Calculated properties

Compound	Symmetry	Case	experiment	Method	Result
LaMn2SiN	Cmcm	at 600 K	-	r²SCAN	size of cubic forces relative to harmonic forces in per cent for classical thermal motion 23; four-phonon percentage of the total scattering rate of heat-carrying phonons 6; coherences' conductivity κC as a percentage of total lattice thermal conductivity 3
orthorhombic Li4Sr3Sb4	No. 71	-	density 4.52 g/cm³ (single crystal, measured density)	r²SCAN+rVV10	shear modulus 29.7 GPa; elastic modulus 70.6 GPa; Poisson ratio 0.19; volumetric mass density 4.55 g cm⁻³; bulk modulus (K) 37.2 GPa; universal anisotropy index A^U 0.35